Compound, Space group, Method, Remark, Result
CsSc₃Th₂S₆, P3̄m1, r2SCAN, -, volume of the unit cell (12 atoms) 265.7 Å³
Zr36IrAl17C18, Amm2, r2SCAN, -, volume of the unit cell (Z = 2) 2494 Å³
Mg₂NbZn₃, P4/mmm, r2SCAN, -, volume of the unit cell (6 atoms) 99.23 Å³; volume per atom 16.54 Å³
Pb₂Ge₂C, Cm, r2SCAN, -, volume of the unit cell (20 atoms) 487.4 Å³
CePt2, Fd-3m, r²SCAN0, -, volume of the unit cell 464.9 Å³; number of formula units Z 8
Li3SrFeN3, R-3, r2SCAN, -, "volume of the unit cell (hexagonal axes, 48 atoms) 558.7 Å³; volume per atom 11.64 Å³"
CrAs₂O₇, C2/c, r²SCAN+U, -, volume of the unit cell (40 atoms) 511.2 Å³; volume per atom 12.78 Å³
InGa₂Al₂N₅, Imm2, PET-OMAD-S (machine-learned potential), -, volume of the unit cell (20 atoms) 234.5 Å³; volume per atom 11.72 Å³
CoMn, R3̄m, revPBE, doubtful, volume of the unit cell (hexagonal axes) 64.58 Å³; number of formula units Z 3
TiNi4P2, P42/mnm, r²SCAN+rVV10, -, volume of the unit cell 160.0 Å³; number of atoms in the cell 14
Pb₃Bi(PO₄)₃, Cc, RPBE, -, volume of the unit cell 1248 Å³; number of formula units Z 4
W₂TiMoTe₈, P3m1, r²SCAN+rVV10, -, volume of the unit cell 314.5 Å³; number of formula units Z 1; volume per atom 26.21 Å³